First-principles data

Na2SiO2(OH)2·4H2O in P-1, electrons | r2SCAN + SOC | S at carrier concentration 1e+18 cm⁻³ and T = 300 K -410 μV K⁻¹ | S at carrier concentration 1e+19 cm⁻³ and T = 300 K -218 μV K⁻¹ | S at carrier concentration 1e+20 cm⁻³ and T = 300 K -71 μV K⁻¹
F-43m GaSb(110) on R-3 ScCl3(0001) | r2SCAN+rVV10 | work of separation (WoS) 0.145 J/m^2 | shortest interatomic distance across the interface 3.68 Å | interfacial dipole shift 0.0114 eV
NiPd₅Pt₆ in Immm, no. 71 | DFT-r2SCAN | NN Ni–Pt separation 2.70 Å | NN Pd–Pt separation 2.70 Å | dNN(Pd–Pd) 2.73 Å
Mg₄N₆NbP in Cm, no. 8 | DFT-PBEsol | lowest q = 0 optical phonon frequency ν_opt (minus sign if imaginary) 174.2 1/cm | one-third of the trace of the high-frequency dielectric tensor 5.135 | direction-averaged n(0) 2.266
As₂InK₃O₈ in C2/m, no. 12 | DFT-r2SCAN | E_hull 0.0 meV atom⁻¹ | cohesive energy (E_coh) 4.21 eV/atom | density ρ 3.96 g/cm3
Pd₆Pt in C2/m, no. 12, constrained to the Rh₆Pt lattice | MS1 | near-Fermi-level density of states (DOS, window half-width ≈ 0.2 eV) 1.736 states/eV per atom
OPtSc₂Zr in P4/mmm, no. 123 | DFT-r2SCAN | 2p-projected electron count per O site in the occupied bands 4.9 | occupied O 2p band centre relative to EF -7.38 eV
As₃LaZn₃ in Pnma, no. 62, As self-interstitial | r2SCAN with HSE06 band edges | transition level (−/+) above Ev 0.32 eV | transition level (−/+) below Ec 0.12 eV